Computed values

With PET-OMAD-S (machine-learned potential), we obtain for MgLu₃C [Pm-3m] (remark: without LO-TO splitting) a highest phonon wavenumber at q = 0 (without LO–TO splitting) of 367 1/cm. Calculations on conduction electrons in Ba₄PtTi₂O₁₀ [Cmce] with HSE06 + SOC yield a (PF/τ)_max (300 K) of 9.9 ×10¹⁰ W/(m K² s), a (PF/τ)_max (600 K) of 20 ×10¹⁰ W/(m K² s) and a (PF/τ)_max (900 K) of 26 ×10¹⁰ W/(m K² s).